Simulation summary

At the r²SCAN with spin–orbit coupling level, holes in Ag3Bi3SnSe8 [R-3m] (remark: The undoped crystal's own electrons and holes change the coefficient by 10 μV/K or more up to 10¹⁹ per cm³ at 300 K, up to 10²⁰ at 600 K and up to 10²⁰ at 900 K, and the second set's often at heavier doping and lower temperature too. Those values hang on the gap, and on giving electrons and holes the same relaxation time. r2SCAN usually makes a gap too narrow. HSE06 gives these bands a gap of 0.45 eV) shows a peak τ-scaled power factor σS²/τ at room temperature under the constraint abs(S) ≥ 100 μV K⁻¹ of 16 ×10¹⁰ W/(m K² s).